Computed values

Q: What does DFT-r2SCAN give for TiNiRhGa (space group F-43m)?
A: The electronic DOS at the Fermi energy is 0.16 per eV per atom.

Task: estimate the DFT-r2SCAN result for Sr4Au5Zn2 (space group P2/m).
Answer: electronic DOS at the Fermi energy 0.43 per eV per atom

Task: estimate the DFT-r2SCAN result for ScRhAu2 intermetallic (space group #119).
Answer: electronic DOS at the Fermi energy 0.41 per eV per atom

Q: What does DFT-r2SCAN give for Ca2LaYS4 (calcium lanthanum yttrium sulfide) (space group #10)?
A: The electronic DOS at the Fermi energy is 0.37 per eV per atom.

Q: What does DFT-r2SCAN give for La6RuRh2Ir intermetallic (space group #146)?
A: The electronic DOS at the Fermi energy is 0.49 per eV per atom.

Task: estimate the DFT-r2SCAN result for CoNiSb (cobalt nickel antimonide) (space group #129).
Answer: electronic DOS at the Fermi energy 1.01 per eV per atom

Q: What does DFT-r2SCAN give for Fe2NiGa intermetallic (space group #139)?
A: The electronic DOS at the Fermi energy is 0.98 per eV per atom.

Task: estimate the DFT-r2SCAN result for Fe5Pt6Al intermetallic (space group #65).
Answer: electronic DOS at the Fermi energy 0.53 per eV per atom

Task: estimate the DFT-r2SCAN result for Y2Pd3Ge2 (yttrium palladium germanide) (space group #12).
Answer: electronic DOS at the Fermi energy 0.46 per eV per atom

Task: estimate the r2SCAN+U result for Mn2(PO4)3 (space group R-3).
Answer: electronic DOS at the Fermi energy 0.43 per eV per atom

Task: estimate the DFT-r2SCAN result for Sr3Al3Ge2 (space group Cmcm).
Answer: electronic DOS at the Fermi energy 0.33 per eV per atom

Q: What does DFT-r2SCAN give for Ta7B4C4 (space group Immm)?
A: The electronic DOS at the Fermi energy is 0.17 per eV per atom.

Task: estimate the DFT-r2SCAN result for δ-AuSn (space group P63/mmc).
Answer: electronic DOS at the Fermi energy 0.32 per eV per atom

Task: estimate the DFT-r2SCAN result for Mg2Zr2Ag intermetallic (space group #139).
Answer: electronic DOS at the Fermi energy 0.64 per eV per atom

Task: estimate the DFT-r2SCAN result for ZrNi6Sn (space group P4/mmm).
Answer: electronic DOS at the Fermi energy 0.24 per eV per atom

Q: What does DFT-r2SCAN give for YZnIn (space group P63mc)?
A: The electronic DOS at the Fermi energy is 0.14 per eV per atom.

Q: What does DFT-r2SCAN give for Zr2Zn2InGa (space group P-6m2)?
A: The electronic DOS at the Fermi energy is 0.36 per eV per atom.

Task: estimate the DFT-r2SCAN result for CaY2Mg2 (space group Cmcm).
Answer: electronic DOS at the Fermi energy 0.83 per eV per atom

Q: What does DFT-r2SCAN give for La2NiPt4Sb3 (lanthanum nickel platinum antimonide) (space group #115)?
A: The electronic DOS at the Fermi energy is 0.49 per eV per atom.

Q: What does DFT-r2SCAN give for NiCoPdS4 (space group Imma)?
A: The electronic DOS at the Fermi energy is 0.37 per eV per atom.

Q: What does DFT-r2SCAN give for PtCu5Au6 (space group Immm)?
A: The electronic DOS at the Fermi energy is 0.29 per eV per atom.

Task: estimate the DFT-r2SCAN result for Mg2IrPd (space group Fm-3m).
Answer: electronic DOS at the Fermi energy 0.35 per eV per atom

Task: estimate the DFT-r2SCAN result for Ca2YScS4 (calcium yttrium scandium sulfide) (space group #10).
Answer: electronic DOS at the Fermi energy 0.38 per eV per atom

Q: What does r2SCAN+rVV10 give for PtTe (space group R-3m)?
A: The electronic DOS at the Fermi energy is 0.48 per eV per atom.